When tetragonal YCrFeSi2 (I-4m2) is calculated with r2SCAN, the states at the Fermi level is 0.39 per eV per atom.

We ran r2SCAN on rhombohedral EuNi6S8 (R-3) and found that its states at the Fermi level is 0.40 per eV per atom.

When tetragonal Zr2TiGa2 (P4/mbm) is calculated with r2SCAN, the states at the Fermi level is 0.65 per eV per atom.

We ran r2SCAN on YIrGa4Al (P4/mmm) and found that its states at the Fermi level is 0.26 per eV per atom.

We ran r2SCAN on cubic Sr2Au6Ga (Fm-3m) and found that its states at the Fermi level is 0.27 per eV per atom.

We ran r2SCAN on tetragonal Zr4Co4Si7 (I4/mmm) and found that its states at the Fermi level is 0.37 per eV per atom.

We ran r2SCAN on monoclinic Sr2BiZrO6 (P21/c) and found that its states at the Fermi level is 0.28 per eV per atom.

When LaRh3Cu2 (P6/mmm) is calculated with r2SCAN, the states at the Fermi level is 0.72 per eV per atom.